DFT-PBEsol run on CsPt2O4 (space group I41/a) finished: unit cell volume = 473.5 Å³, number of formula units Z = 4
r²SCAN+U run on FeCl2F (space group Fddd) finished: volume of the conventional unit cell = 1414 Å³, number of formula units Z = 16
DFT-r2SCAN run on In4AlAsSb4 (space group Cm) finished: unit cell volume = 653.7 Å³, number of formula units Z = 2
DFT-r2SCAN run on SrAgSn (space group Imm2) finished: volume of the conventional unit cell = 327.2 Å³, number of atoms in the cell = 12, volume per atom = 27.26 Å³
DFT-PBE run on Ca2Pt2Ge (space group Immm) finished: unit cell volume = 215.2 Å³, number of atoms in the cell = 10, volume per atom = 21.52 Å³
DFT-r2SCAN run on ordered In1.5Ga0.5O3 (space group Ia-3) finished: unit cell volume = 980.8 Å³, number of atoms in the cell = 80
PET-OMAD-S (machine-learned potential) run on AuPd2In (space group I4/mmm) finished: conventional cell volume (Z = 2) = 129.9 Å³, volume per atom = 16.24 Å³
r²SCAN+rVV10 run on K2AsP2 (space group Fmmm) finished: unit cell volume = 1158 Å³, number of atoms in the cell = 40
PET-OMat-S (machine-learned potential) run on BeCd5Te6 (space group P3m1) finished: unit-cell volume (Z = 1) = 408.7 Å³
DFT-r2SCAN run on PdPtSb (space group Pnma) finished: volume of the unit cell = 220.2 Å³, number of formula units Z = 4, volume per atom = 18.35 Å³
PET-OMat-S (machine-learned potential) run on VCuNi (space group P-6m2) finished: cell volume (Z = 1) = 36.03 Å³, volume per atom = 12.01 Å³
DFT-r2SCAN run on Ca2ZnGa (space group P21/m) finished: conventional cell volume = 207.1 Å³, number of formula units Z = 2
DFT-HSE06 run on Mg2CdZnO4 (space group Cm) finished: conventional cell volume = 206.6 Å³, number of formula units Z = 2, volume per atom = 12.91 Å³
DFT-PBEsol run on SnSc2Te4 (space group F222) (remark: doubtful: it relaxed to a cell whose proportions differ from the given one's by over 8%) finished: unit cell volume (28 atoms) = 839.3 Å³
PET-OMAD-S+D3(BJ) (machine-learned potential) run on BaGaAlS4 (space group P4/nbm) finished: unit cell volume (Z = 2) = 333.6 Å³
DFT-PBE run on Be4Al4C5 (space group R3m) finished: unit-cell volume (hexagonal axes, 39 atoms) = 367.8 Å³
DFT-r2SCAN run on BaPtCd (space group Pnma) finished: conventional cell volume (Z = 4) = 318.4 Å³
DFT-r2SCAN run on Sc8C4N (space group R-3m) finished: volume of the unit cell (hexagonal axes) = 617.4 Å³, number of atoms in the cell = 39
DFT-r2SCAN run on SrAuSnF7 (space group Ima2) finished: cell volume (120 atoms) = 1811 Å³, volume per atom = 15.09 Å³
DFT-r2SCAN run on FeZn3 (space group I4/mmm) (remark: doubtful) finished: unit cell volume = 209.9 Å³, number of atoms in the cell = 16
r²SCAN+rVV10 run on TlHBr2 (space group I4/mcm) finished: unit cell volume (Z = 4) = 429.0 Å³
r²SCAN+SOC run on CdSn (space group Pm-3m) finished: unit cell volume = 50.37 Å³, number of atoms in the cell = 2, volume per atom = 25.19 Å³
r²SCAN+rVV10 run on AgBi3 (space group R-3m) finished: unit cell volume (hexagonal axes) = 350.4 Å³, number of formula units Z = 3
DFT-r2SCAN run on Hf2AgZn16 (space group R3m) finished: conventional cell volume (hexagonal axes, 57 atoms) = 839.0 Å³